Calculated properties

formula; space group; functional; bulk elastic modulus [GPa]
disilicon carbide (Si2C); P4_2/ncm; DFT (r2SCAN); 153
Sr2LaAu3; Cmmm; DFT (r2SCAN); 49
Hf2VIr3; R-3m; DFT (r2SCAN); 249
Ba3Bi2FeO9; P-3m1; r2SCAN+U; 133
Ca2Zn17; R-3m; DFT (r2SCAN); 80
Ba7LaMnNb15O48; P1; DFT (r2SCAN); 101
Mg2ScHf3N6; C2/m; DFT (r2SCAN); 215
Sc2Ru5AlSi2; P4/mbm; DFT (r2SCAN); 197
Cu3TiO4; P2/m; r2SCAN+U; 144
ZrBr3; P63/mcm; r2SCAN+rVV10; 16
ScAu8Zn4; I4/mmm; DFT (r2SCAN); 103
Sc4SbTe4; C2/m; r2SCAN+rVV10; 51
NbNiGe2; P4/nmm; DFT (r2SCAN); 164
LaTa2Ir2; I4/mmm; DFT (r2SCAN); 160
Mg5VO6; C2/m; DFT (r2SCAN); 171
MgW2O6; P4_2/mnm; DFT (r2SCAN); 209